Simulation summary

compound & symmetry & functional & result \\
\hline
L12 AuCu$_3$ & Pm$\bar{3}$m, #221 & EAM (force field) & unit-cell volume (4 atoms) 52.74 Å³ \\
InF$_3$ & R$\bar{3}$c, #167 & r2SCAN meta-GGA & unit cell volume (hexagonal axes, 24 atoms) 354.0 Å³; volume per atom 14.75 Å³ \\
Zr$_4$V$_4$Al$_3$Ga & Amm2, #38 & PET-OMAD-S (machine-learned potential) & volume of the conventional unit cell (24 atoms) 412.3 Å³ \\
KBaHg$_6$ & P$\bar{6}$m2, #187 & r2SCAN meta-GGA & volume of the conventional unit cell (Z = 1) 240.3 Å³ \\
RbCuSb$_2$Te$_4$ & Cmcm, #63 & r²SCAN+rVV10 & cell volume V 1031 Å³; number of formula units Z 4 \\
LuYF$_6$ & Fm$\bar{3}$m, #225 & r2SCAN meta-GGA & volume of the unit cell (Z = 4) 640.3 Å³; volume per atom 20.01 Å³ \\
Sr$_2$CdGeN & P2$_1$/m, #11 & HSE06 hybrid DFT & unit cell volume 251.5 Å³; number of atoms in the cell 10 \\
ScN$_6$ & P6$_3$/m, #176 & r2SCAN meta-GGA & volume of the unit cell (Z = 2) 204.4 Å³ \\
Ca$_2$NCl & P6$_3$/mmc, #194 & r2SCAN meta-GGA & unit cell volume (8 atoms) 151.8 Å³ \\
AcSiSe$_3$ & P2$_1$/c, #14 & r²SCAN+D4 & conventional cell volume (Z = 4) 549.6 Å³; volume per atom 27.48 Å³ \\
Ge$_3$Si$_7$ & I$\bar{4}$m2, #119 & r2SCAN meta-GGA & unit cell volume 417.7 Å³; number of formula units Z 2; volume per atom 20.88 Å³ \\
Zn$_3$N$_2$ & R$\bar{3}$c, #167 & DFT (PBEsol) & volume of the conventional unit cell (hexagonal axes) 334.0 Å³; number of atoms in the cell 30 \\